## AuAgCl4 (C2/c), Li interstitial, μ_i fixed by the host's decomposition phases
r2SCAN+rVV10 with HSE06 band edges results
remark: further charges may be stable
formation energy with Fermi level in mid gap: 0.49 eV

## PbAuInO5 (P-1)
r2SCAN+rVV10 results
net magnetic moment: 0.00 μB per atom